First-principles data

Within GGA-PBEsol, Ni₂AuAg (space group #225) is found to have a unit cell volume of 216.2 Å³ and a number of atoms in the cell of 16. Nb6P2N (space group C2/m) was studied in r²SCAN, where its unit cell volume (Z = 2) equals 270.7 Å³. Within GGA-PBEsol, HgAl2Te4 (space group P-42m) is found to have a unit cell volume of 221.9 Å³ and a number of atoms in the cell of 7. In₂GeSTe₂ (space group #156) was studied in PET-OMAD-S (machine-learned potential), where its unit cell volume equals 152.5 Å³ and its number of atoms in the cell equals 6.